First-principles data

MnIn2AlS6 (C2/c) by r²SCAN => elastic stiffness C44 39.8 GPa, elastic stiffness C55 27.4 GPa, elastic stiffness C66 16.1 GPa, elastic stiffness C15 2.2 GPa, elastic stiffness C25 14.3 GPa, elastic stiffness C35 -8.4 GPa
monoclinic Nb3TaTiC4 (Cm) by r²SCAN => E_form -0.80 eV per atom
orthorhombic Al5Ru6Ta (Cmmm) by r²SCAN => second-largest principal plasma energy ħω_p as a fraction of the largest 0.95, solar absorptivity of a planar surface 46 %, visible light transmission (VLT) at 200 nm film thickness 0.00 %, localized surface plasmon resonance quality factor −ε_1/ε_2 at 555 nm 0.00, R(555 nm) 35 %, polarization-dependent reflectance difference (555 nm) 4 points
Ti5B6 (Cmmm) by r²SCAN => B_0 226 GPa
monoclinic C9H11Cl3N6Pt (P21/m) by r²SCAN+rVV10 => energy above hull (E_hull) 304 meV per atom, cohesive energy (E_coh) 4.56 eV per atom, density 2.45 g/cm^3, formation energy per atom including spin-orbit coupling -0.100 eV per atom
R-niobium pentoxide, electron carriers by HSE06 + spin-orbit coupling => thermoelectric power at 900 K and a carrier density of 1e+18 cm⁻³ -628 μV/K, thermoelectric power at 900 K and a carrier density of 1e+19 cm⁻³ -431 μV/K, thermoelectric power at 900 K and a carrier density of 1e+20 cm⁻³ -243 μV/K, thermoelectric power at 900 K and a carrier density of 1e+21 cm⁻³ -112 μV/K
BaSrIr2Ge6 (Amm2) by rev-vdW-DF2 => density of electronic states g(E) within roughly 0.4 eV on either side of the Fermi level 0.391 states/eV per atom
cubic MgSc3C (Pm-3m) by r²SCAN => pressure dependence ∂ν_i/∂P of the highest-frequency vibration 7.6 cm-1/GPa, γ_i of the highest-frequency mode 1.77, lowest mode gamma of vibrations at 50 cm-1 or higher 0.43, modulus of volume elasticity 88 GPa
Ba3Zr2O7 (I4/mmm) by r²SCAN => effective mass of holes in the a–b plane 4.5 m₀, hole effective mass along c 2.8 m₀
CaYIr4Ge4 (P4/mmm) by r²SCAN => PDOS(E_F) of calcium 3d orbitals per eV per atom of Ca 0.26, PDOS(E_F) of yttrium 4d orbitals per eV per atom of Y 0.67, PDOS(E_F) of iridium 5d orbitals per eV per atom of Ir 0.28, PDOS(E_F) of germanium 4s orbitals per eV per atom of Ge 0.026, PDOS(E_F) of germanium 4p orbitals per eV per atom of Ge 0.16
WCo7 (P-6m2), (0001) surface by r²SCAN => fluorine adsorption energy calculated with the r²SCAN functional -1.618 eV
tetragonal AlNi4Ca2P3 (P-4m2) by r²SCAN => density of states at the Fermi level 0.56 per eV per atom
hexagonal V6HfGe6 (P6/mmm) by r²SCAN => V–Ge nearest-neighbor distance 2.56 angstrom, Hf–Ge nearest-neighbor distance 2.83 angstrom
monoclinic Sc2RaF8 (C2/m) by r²SCAN shifted to the HSE06 gap => long-wavelength limit of the optical refractive index n_∞ 1.60, ion-clamped dielectric constant 2.56, real part of the complex refractive index at 589 nm 1.61, long-wavelength birefringence 0.019, birefringence Δn at 589 nm 0.020, Abbe no. 82
orthorhombic neodymium tritelluride (Cmcm) by HSE (remark: 4f levels left out) => theoretical band gap E_g 0.00 eV
Ni3Ge4 (C2/m) by r²SCAN => Tc with μ* = 0.10 0.78 K, Tc with μ* = 0.16 0.12 K
Pb2SSe (P4/nmm), (001) surface, 12.3 Å film by HSE => surface IP 4.70 eV
BaMg2PtGa (I4mm) by r²SCAN => density of states at the Fermi level 0.78 per eV per atom
monoclinic CsSbS2(100) surface (P21/c), terminated by Sb over S, from the bulk band edges by HSE => surface electron affinity (EA) 2.46 eV
Ca3Ru2O7 (Cmc21) by PBEsol+U => ion-clamped dielectric constant 8.64, ionic dielectric constant 11.0, refractive index (RI) 2.94, optical birefringence 0.367, sub-bandgap reflectance 0.242, electronic part of the polarisability (α_el) 24.7 Å³ per formula unit
monoclinic Fe3CrAs3 (C2/m) by r²SCAN+rVV10 => E_form -0.11 eV per atom
rhombohedral PbIn2ZnCl6 (R3) by PET-MAD-S 1.6 (machine-learned potential) (remark: without LO-TO splitting) => ω_max(Γ) 278 cm-1
triclinic C8H12O5 (P-1) by r²SCAN+rVV10 => n(C 2p) per atom summed over filled states 2.7, occupied C 2p band center relative to the valence band maximum -4.69 eV, n(H 1s) per atom summed over filled states 0.7, occupied H 1s band center relative to the valence band maximum -5.00 eV, n(O 2p) per atom summed over filled states 4.4, occupied O 2p band center relative to the valence band maximum -3.89 eV
NbN (10-10) (P-6m2)/FeSi (100) (P213) by r²SCAN+rVV10 => minimum interfacial distance 1.81 angstrom, dipole-induced potential shift at the interface 0.90 eV